r2SCAN meta-GGA gives Si: the Si(001) surface with 4 O added, structure 0f8189 an energy change from the start of -2.29 eV.
PBEsol gives HfO2: monoclinic HfO2 with 3 C and 1 Ti added, and 1 Hf and 1 O removed, in charge state +2, structure 63a1a3 an energy change from the start of -1.73 eV.
PBEsol predicts that Ru: the Ru(0001) surface with 1 Cl, 1 O and 2 H added, structure 76ab0a has an energy change from the start of -0.16 eV.